Q: What does DFT-r2SCAN give for α-cesium pentaborate?
A: The unit cell volume (56 atoms) is 702.8 Å³.

Q: What does HSE12s give for HfZrTa2Ge2 in I4mm?
A: The unit cell volume is 221.0 Å³, the number of formula units Z is 2 and the volume per atom is 18.42 Å³.

Q: What does DFT-r2SCAN give for CsRb2KAu2Bi2 in Pm, #6?
A: The unit cell volume is 319.6 Å³ and the number of formula units Z is 1.

Task: estimate the DFT-PBEsol result for B2 AlIr in Pm-3m, #221.
Answer: unit cell volume (Z = 1) 26.72 Å³ and volume per atom 13.36 Å³

Q: What does DFT-PBEsol give for Cs4TlBr5 in I4, #79?
A: The unit cell volume is 886.1 Å³ and the number of formula units Z is 2.

Q: What does r2SCAN+rVV10 give for SrSb2 in P21/m?
A: The unit cell volume is 191.0 Å³ and the number of formula units Z is 2.

Task: estimate the SevenNet-0 (machine-learned potential) result for Sn2SbTaO6 in Pmm2.
Answer: unit cell volume 164.8 Å³, number of formula units Z 1 and volume per atom 16.48 Å³

Q: What does r2SCAN+rVV10 give for La2SbCl2 in P-3m1, #164?
A: The unit cell volume is 150.8 Å³ and the number of formula units Z is 1.

Task: estimate the r2SCAN+rVV10 result for WMo3Te8 in Pmm2, #25.
Answer: unit cell volume 309.8 Å³ and number of formula units Z 1

Task: estimate the DFT-PBE result for BaCaAs in I4/mmm, #139.
Answer: unit cell volume 396.3 Å³, number of formula units Z 4 and volume per atom 33.03 Å³

Q: What does MS2 give for antifluorite Mg2Ge in Fm-3m?
A: The unit cell volume is 258.6 Å³ and the number of atoms in the cell is 12.

Task: estimate the vdW-DF3-opt2 result for PdCd2 in P-3m1, #164.
Answer: unit cell volume 56.23 Å³ and number of formula units Z 1

Q: What does MS-B86bl give for Hf2TaTiCr8 in P-4m2, #115?
A: The unit cell volume is 166.4 Å³ and the number of formula units Z is 1.

Task: estimate the DFT (LDA) result for Heusler Fe2VGa.
Answer: unit cell volume 174.6 Å³ and number of formula units Z 4

Q: What does SevenNet-0 (machine-learned potential) give for α-HScO2?
A: The unit cell volume (Z = 4) is 161.6 Å³.

Task: estimate the non-SCC DFTB (tight binding) result for alpha-cristobalite silicon dioxide in P4_12_12, #92.
Answer: unit cell volume 162.2 Å³ and number of atoms in the cell 12